When HfPtSi in Pnma is calculated with PET-OMat-S (machine-learned potential), the unit cell volume (12 atoms) is 194.4 Å³.
When the gallium tin bismuth selenide Ga₄SnBi₂Se in I4̄2m is calculated with DFT-LDA, the unit cell volume (16 atoms) is 449.7 Å³ and the volume per atom is 28.11 Å³.
When TlSc(SeO₄)₂ in C2/m is calculated with r²SCAN, the unit cell volume is 401.5 Å³, the number of atoms in the cell is 24 and the volume per atom is 16.73 Å³.
When luzonite-type InGa₃N₄ is calculated with PET-MAD-S 1.6 (machine-learned potential), the unit cell volume is 98.83 Å³, the number of formula units Z is 1 and the volume per atom is 12.35 Å³.
When PtNiGe in Amm2 is calculated with MACE-MPA-0 (machine-learned potential), the unit cell volume is 254.0 Å³ and the number of atoms in the cell is 18.
When the zirconium niobium nitride Zr₃NbN₄ in Pm3̄m is calculated with r²SCAN, the unit cell volume (Z = 1) is 93.76 Å³ and the volume per atom is 11.72 Å³.
When Na₂ZnSiSe₂S₂ in C2 is calculated with r²SCAN, the unit cell volume is 372.4 Å³ and the number of formula units Z is 2.
We ran PET-OMat-S (machine-learned potential) on MgCd₄Se₃Te₂ in R3m and found that its unit cell volume (hexagonal axes) is 955.4 Å³ and its number of formula units Z is 3.
When the iron rhenium oxide FeRe₂O₈ in C2/m is calculated with HSE, the unit cell volume is 389.0 Å³ and the number of atoms in the cell is 22.
We ran HSE12s on the Ag-Sc-In compound AgSc₂In in Pmmm and found that its unit cell volume is 86.04 Å³ and its number of atoms in the cell is 4.
When the Sr-Ca-Ag compound SrCa₃Ag in Pm3̄m is calculated with r²SCAN+rVV10, the unit cell volume is 205.0 Å³ and the number of atoms in the cell is 5.
We ran r²SCAN on the hafnium nickel sulfide HfNi₄S₄ in I4̄2m and found that its unit cell volume (Z = 2) is 295.7 Å³.